Computed values

When Ba2MgCaSe4 (space group #10) is calculated with DFT-PBEsol (remark: without LO-TO splitting), the maximum zone-center phonon frequency (no LO-TO splitting) is 220 cm^-1.
When electrons in BaTe2O6 (space group Cmcm) is calculated with HSE06 + SOC, the Seebeck coefficient at 600 K and a carrier concentration of 1e+18 cm⁻³ is -603 μV K⁻¹, the Seebeck coefficient at 600 K and a carrier concentration of 1e+19 cm⁻³ is -405 μV K⁻¹, the Seebeck coefficient at 600 K and a carrier concentration of 1e+20 cm⁻³ is -215 μV K⁻¹ and the Seebeck coefficient at 600 K and a carrier concentration of 1e+21 cm⁻³ is -70 μV K⁻¹.
When Ga4SnSb2S (space group #121) is calculated with DFT-PBEsol, the formation energy per atom is -0.16 eV atom⁻¹.
When LiLaAmSbO6 (space group #2) is calculated with DFT-r2SCAN, the effective density of states at the valence band edge at 300 K is 1e+21 cm^-3, the energy separation to the next valence band of the same spin is 0.01 eV and the energy offset to the valence-band maximum of the other spin channel is 1.86 eV.
We ran DFT-r2SCAN on Sr2Pt3 (space group #64) and found that its unscreened Drude plasma frequency ħω_p is 3.27 eV, its minimum unscreened plasma energy over polarizations is 2.15 eV, its solar absorptance at zero transmittance is 52 %, its luminous transmittance T_lum for a 10 nm thin film is 33 %, its spectral extent of optical hyperbolicity is 0.00 eV and its absorptive part ε_2 of the interband dielectric function averaged from 800 to 2500 nm is 21.
We ran DFT-HSE06 on Mg(NH3)2Br2 (space group #62) and found that its calculated min. direct gap is 5.60 eV and its calculated band gap including spin-orbit coupling is 5.53 eV.
We ran DFT-r2SCAN on VNbFe4 (space group #216) (same cell size and shape as VReFe4) and found that its calculated E_g is 0.00 eV.
We ran MVS on YInSe3 (space group #161) and found that its calculated largest gap near E_F is 2.078 eV and its calculated occupied-unoccupied gap is 2.078 eV.